Computed values

| compound | space group | theory | result |
|---|---|---|---|
| tetragonal Cs2RbMn2F7 | I4/mmm | r2SCAN+U | unit-cell volume (24 atoms) 428.4 Å³ |
| trigonal FePtNi | P3m1 | EAM (force field) | unit-cell volume 36.40 Å³; number of formula units Z 1 |
| LiNbO2 | P63/mmc | SevenNet-l3i5 (machine-learned potential) | unit-cell volume (8 atoms) 79.21 Å³ |
| trigonal Cd5ZnSe6 | P3m1 | PET-OMat-S (machine-learned potential) | unit-cell volume 346.0 Å³; number of atoms in the cell 12 |